Calculated properties

| Formula | Space group | Functional | Remark | Result |
|---|---|---|---|---|
| non-crystalline Hf11.7Zr10.1Ta9.8O68.3 | - | r2SCAN with HSE06's shift | a learned potential made the glass | theoretical Tauc-plot optical bandgap 5.00 eV; index of refraction at 633 nm 2.106 |
| titanium iron antimonide Ti5FeSb3 | #193 | r2SCAN meta-GGA | - | formation enthalpy -0.51 eV atom⁻¹ |